DFT results

DFT (r2SCAN) run on cubic IrFe3 (Fm-3m), neutral iron monovacancy (next to 8 Fe), 32-atom simulation cell finished: average outward relaxation of the first-neighbor shell around the defect = -0.069 angstrom, maximum atomic displacement in the host lattice = 0.069 angstrom
DFT (r2SCAN) run on tetragonal In2Pd5Sc (I4/mmm), neutral indium monovacancy, 32-atom simulation cell finished: average outward relaxation of the first-neighbor shell around the defect = -0.058 angstrom, maximum atomic displacement in the host lattice = 0.226 angstrom
DFT (r2SCAN) run on monoclinic MgCaPO4F (C2/c), neutral calcium monovacancy, 32-atom simulation cell finished: average outward relaxation of the first-neighbor shell around the defect = 0.114 angstrom, maximum atomic displacement in the host lattice = 0.266 angstrom
DFT (r2SCAN) run on CaMgNiGe2 (I-4m2), neutral Mg-on-Ni antisite, 25-atom cell finished: average outward relaxation of the first-neighbor shell around the defect = 0.146 angstrom, maximum atomic displacement in the host lattice = 0.159 angstrom
DFT (r2SCAN) run on hexagonal ZnRh3 (P6_3/mmc), neutral zinc monovacancy, 24-atom simulation cell finished: average outward relaxation of the first-neighbor shell around the defect = -0.042 angstrom, maximum atomic displacement in the host lattice = 0.059 angstrom
DFT (r2SCAN) run on tetragonal Zn6TiMg (P4/mmm), neutral magnesium monovacancy, 32-atom simulation cell finished: average outward relaxation of the first-neighbor shell around the defect = -0.092 angstrom, maximum atomic displacement in the host lattice = 0.097 angstrom
r2SCAN+D3(BJ) run on rhombohedral Sb3Se4 (R-3m), neutral selenium monovacancy (3-fold site), 49-atom simulation cell finished: average outward relaxation of the first-neighbor shell around the defect = -0.140 angstrom, maximum atomic displacement in the host lattice = 0.262 angstrom
hybrid DFT (HSE06) run on orthorhombic Ga6P4SbAs (C222), neutral phosphorus-on-gallium antisite (next to 4 P), 48-atom simulation cell finished: average outward relaxation of the first-neighbor shell around the defect = 0.050 angstrom, maximum atomic displacement in the host lattice = 0.104 angstrom
DFT (r2SCAN) run on trigonal AlGa2P2As (P3m1), neutral phosphorus-on-arsenic antisite (next to 1 Al and 3 Ga), 36-atom simulation cell finished: average outward relaxation of the first-neighbor shell around the defect = -0.061 angstrom, maximum atomic displacement in the host lattice = 0.066 angstrom
DFT (r2SCAN) run on orthorhombic ordered Mg0.75Hg0.25S (Cmmm), neutral mercury-on-sulfur antisite (next to 2 Hg and 4 Mg), 32-atom simulation cell finished: average outward relaxation of the first-neighbor shell around the defect = 0.213 angstrom, maximum atomic displacement in the host lattice = 0.348 angstrom
DFT (r2SCAN) run on orthorhombic Al3V12Ge (Pmmm), neutral vanadium monovacancy (site 3 of 5), 32-atom simulation cell finished: average outward relaxation of the first-neighbor shell around the defect = 0.037 angstrom, maximum atomic displacement in the host lattice = 0.094 angstrom
DFT (r2SCAN) run on tetragonal Ni5Pt6Co (P4/mmm), neutral nickel monovacancy (site 3 of 3), 48-atom simulation cell finished: average outward relaxation of the first-neighbor shell around the defect = -0.028 angstrom, maximum atomic displacement in the host lattice = 0.040 angstrom
DFT (r2SCAN) run on W5AlN6 (P3m1), neutral W vacancy (site 1 of 5), 48-atom cell finished: average outward relaxation of the first-neighbor shell around the defect = -0.058 angstrom, maximum atomic displacement in the host lattice = 0.241 angstrom
DFT (r2SCAN) run on orthorhombic Co3MoW2 (Pmm2), neutral molybdenum monovacancy, 36-atom simulation cell finished: average outward relaxation of the first-neighbor shell around the defect = -0.091 angstrom, maximum atomic displacement in the host lattice = 0.201 angstrom
r2SCAN+rVV10 run on Zr2NbMoS8 (Imm2), neutral S vacancy (site 1 of 4), 24-atom cell finished: average outward relaxation of the first-neighbor shell around the defect = 0.116 angstrom, maximum atomic displacement in the host lattice = 0.521 angstrom